Li2GeSiS4 (space group Pmn21) / r²SCAN / DOS effective mass md* of the conduction band: 0.56 m₀ / effective density of states for electrons at T = 300 K: 1e+19 cm⁻³ / energy separation to the next conduction band: 0.94 eV / hole effective mass mh*: 0.45 m₀ / mdh*: 2.4 m₀ / effective density of states in the valence band at 300 K: 9.3e+19 cm⁻³
NaRbB2Cl8 (space group R-3m) / r2SCAN+rVV10 / DOS effective mass md* of the conduction band: 1.3 m₀ / effective density of states for electrons at T = 300 K: 3.5e+19 cm⁻³ / energy separation to the next conduction band: 0.17 eV / hole effective mass mh*: 4.6 m₀ / mdh*: 12 m₀ / effective density of states in the valence band at 300 K: 1e+21 cm⁻³
Cd2SiF8 (space group C2/m) / r²SCAN / DOS effective mass md* of the conduction band: 0.53 m₀ / effective density of states for electrons at T = 300 K: 9.6e+18 cm⁻³ / energy separation to the next conduction band: 2.85 eV / hole effective mass mh*: 3.0 m₀ / mdh*: 17 m₀ / effective density of states in the valence band at 300 K: 1.7e+21 cm⁻³
Sn3EuI8 (space group R-3m) / r2SCAN+rVV10 / DOS effective mass md* of the conduction band: 0.49 m₀ / effective density of states for electrons at T = 300 K: 8.6e+18 cm⁻³ / energy distance to the next-lowest conduction band with the same spin orientation: 0.04 eV / separation between Ec↑ and Ec↓: 0.00 eV / hole effective mass mh*: 15 m₀ / mdh*: 5.9 m₀
C10H10FeN4O10 (space group P-1) / r2SCAN+rVV10 / DOS effective mass md* of the conduction band: 5.5 m₀ / effective density of states for electrons at T = 300 K: 3.3e+20 cm⁻³ / energy distance to the next-lowest conduction band with the same spin orientation: 0.13 eV / separation between Ec↑ and Ec↓: 0.01 eV / mdh*: 17 m₀ / effective density of states in the valence band at 300 K: 1.8e+21 cm⁻³
CrPdCs2S4 (space group Fddd) / r2SCAN+rVV10 / DOS effective mass md* of the conduction band: 6.7 m₀ / effective density of states for electrons at T = 300 K: 4.4e+20 cm⁻³ / energy separation to the next conduction band: 0.00 eV / hole effective mass mh*: 1.9 m₀ / mdh*: 2.7 m₀ / effective density of states in the valence band at 300 K: 1.1e+20 cm⁻³
WAmRaKO6 (space group F-43m) / r²SCAN / DOS effective mass md* of the conduction band: 6.4 m₀ / effective density of states for electrons at T = 300 K: 4e+20 cm⁻³ / energy distance to the next-lowest conduction band with the same spin orientation: 0.41 eV / separation between Ec↑ and Ec↓: 0.63 eV / hole effective mass mh*: 1.8 m₀ / mdh*: 4.2 m₀
RbGeSbBr6 (space group P312) / r2SCAN+rVV10 / DOS effective mass md* of the conduction band: 0.79 m₀ / effective density of states for electrons at T = 300 K: 1.8e+19 cm⁻³ / energy separation to the next conduction band: 0.33 eV / hole effective mass mh*: 8.7 m₀ / mdh*: 11 m₀ / effective density of states in the valence band at 300 K: 9.3e+20 cm⁻³
CaAs2O6 (space group P6_3/mcm) / r²SCAN / DOS effective mass md* of the conduction band: 0.51 m₀ / effective density of states for electrons at T = 300 K: 9.2e+18 cm⁻³ / energy separation to the next conduction band: 0.68 eV / hole effective mass mh*: 3.7 m₀ / mdh*: 10 m₀ / effective density of states in the valence band at 300 K: 8.2e+20 cm⁻³
MnInPuCl6 (space group P-31c) / r2SCAN+U+rVV10 / DOS effective mass md* of the conduction band: 24 m₀ / effective density of states for electrons at T = 300 K: 2.9e+21 cm⁻³ / energy distance to the next-lowest conduction band with the same spin orientation: 0.00 eV / mdh*: 24 m₀ / effective density of states in the valence band at 300 K: 2.9e+21 cm⁻³ / energy separation to the next valence band of the same spin: 0.00 eV
AuFrPo (space group Pmma) / r2SCAN+rVV10 / DOS effective mass md* of the conduction band: 0.46 m₀ / effective density of states for electrons at T = 300 K: 7.9e+18 cm⁻³ / energy separation to the next conduction band: 0.43 eV / hole effective mass mh*: 0.65 m₀ / mdh*: 0.62 m₀ / effective density of states in the valence band at 300 K: 1.2e+19 cm⁻³
Cr2NiAg2S6 (space group C2/m) / r²SCAN / DOS effective mass md* of the conduction band: 3.0 m₀ / effective density of states for electrons at T = 300 K: 1.3e+20 cm⁻³ / energy distance to the next-lowest conduction band with the same spin orientation: 0.02 eV / hole effective mass mh*: 1.5 m₀ / mdh*: 1.8 m₀ / effective density of states in the valence band at 300 K: 5.9e+19 cm⁻³
SnK2Se3 (space group P-1) / r2SCAN+rVV10 / DOS effective mass md* of the conduction band: 0.44 m₀ / effective density of states for electrons at T = 300 K: 7.4e+18 cm⁻³ / energy separation to the next conduction band: 0.39 eV / hole effective mass mh*: 1.9 m₀ / mdh*: 4.2 m₀ / effective density of states in the valence band at 300 K: 2.1e+20 cm⁻³
Cu2InGaSe4 (space group I-4) / r²SCAN / DOS effective mass md* of the conduction band: 0.056 m₀ / effective density of states for electrons at T = 300 K: 3.4e+17 cm⁻³ / energy separation to the next conduction band: 1.78 eV / hole effective mass mh*: 0.79 m₀ / mdh*: 1.6 m₀ / effective density of states in the valence band at 300 K: 4.9e+19 cm⁻³
Np3MnRb2S8 (space group R3m) / r2SCAN+rVV10 / DOS effective mass md* of the conduction band: 13 m₀ / effective density of states for electrons at T = 300 K: 1.2e+21 cm⁻³ / energy distance to the next-lowest conduction band with the same spin orientation: 0.02 eV / hole effective mass mh*: 3.4 m₀ / mdh*: 4.1 m₀ / effective density of states in the valence band at 300 K: 2.1e+20 cm⁻³
Ag(O2)F2 (space group C2/m) / r2SCAN+rVV10 / DOS effective mass md* of the conduction band: 11 m₀ / effective density of states for electrons at T = 300 K: 9.7e+20 cm⁻³ / energy distance to the next-lowest conduction band with the same spin orientation: 1.91 eV / hole effective mass mh*: 5.5 m₀ / mdh*: 8.5 m₀ / effective density of states in the valence band at 300 K: 6.2e+20 cm⁻³